First-principles data

r²SCAN run on yttrium zinc oxide Y₂ZnO₂ (I4/mmm) finished: width of the clear window above the lowest plasmon = 0.35 eV, width of the hyperbolic range of photon energy = 0.90 eV, chroma C* = 11, lightness L* = 70, redness a* = 11, yellowness b* = -3
r²SCAN+rVV10 run on calcium yttrium selenide Ca₂YSe₃ (P3̄m1) finished: width of the clear window above the lowest plasmon = 1.58 eV, width of the hyperbolic range of photon energy = 0.55 eV, chroma C* = 20, lightness L* = 31, redness a* = 5, yellowness b* = -20